First-principles data

* Al1 C2 Ge1 Mn4 (No. 187): DFT (r2SCAN) ⟨q_Bader⟩(Mn) 0.69 e, ⟨q_Bader⟩(Al) 0.37 e, ⟨q_Bader⟩(Ge) -0.44 e, ⟨q_Bader⟩(C) -1.34 e
* WNiSi (Pnma): DFT (r2SCAN) ⟨q_Bader⟩(W) 0.64 e, ⟨q_Bader⟩(Ni) -0.57 e, ⟨q_Bader⟩(Si) -0.07 e
* At5 Ba5 Ga1 (No. 12): r2SCAN+rVV10 ⟨q_Bader⟩(Ba) 1.27 e, ⟨q_Bader⟩(Ga) -2.25 e, ⟨q_Bader⟩(At) -0.82 e
* Al1 Mg3 Pt4 (No. 123): DFT (r2SCAN) ⟨q_Bader⟩(Mg) 1.62 e, ⟨q_Bader⟩(Pt) -1.77 e, ⟨q_Bader⟩(Al) 2.23 e
* Au2 Cu3 Ni2 (No. 12): DFT (r2SCAN) ⟨q_Bader⟩(Ni) 0.19 e, ⟨q_Bader⟩(Cu) 0.22 e, ⟨q_Bader⟩(Au) -0.52 e
* Cs1 F6 Pd1 Rh1 (No. 74): DFT (r2SCAN) ⟨q_Bader⟩(Cs) 0.95 e, ⟨q_Bader⟩(Pd) 1.33 e, ⟨q_Bader⟩(Rh) 1.68 e, ⟨q_Bader⟩(F) -0.66 e
* Ga1 Pt5 Zn4 (No. 123): DFT (r2SCAN) ⟨q_Bader⟩(Pt) -0.71 e, ⟨q_Bader⟩(Zn) 0.66 e, ⟨q_Bader⟩(Ga) 0.90 e
* PdPt4Se8 (R-3m): DFT (r2SCAN) ⟨q_Bader⟩(Pd) 0.18 e, ⟨q_Bader⟩(Pt) 0.18 e, ⟨q_Bader⟩(Se) -0.11 e
* Ni2 Te1 Y6 (No. 71): DFT (r2SCAN) ⟨q_Bader⟩(Y) 1.05 e, ⟨q_Bader⟩(Ni) -2.24 e, ⟨q_Bader⟩(Te) -1.86 e
* C14H8N6Ni2 (No. 15): r2SCAN+rVV10 ⟨q_Bader⟩(Ni) 1.06 e, ⟨q_Bader⟩(C) 0.39 e, ⟨q_Bader⟩(N) -1.39 e, ⟨q_Bader⟩(H) 0.10 e
* BeS (R3m): DFT (r2SCAN) ⟨q_Bader⟩(Be) 1.67 e, ⟨q_Bader⟩(S) -1.67 e
* As4 Ca1 Y3 (No. 13): r2SCAN+rVV10 ⟨q_Bader⟩(Ca) 1.42 e, ⟨q_Bader⟩(Y) 1.82 e, ⟨q_Bader⟩(As) -1.72 e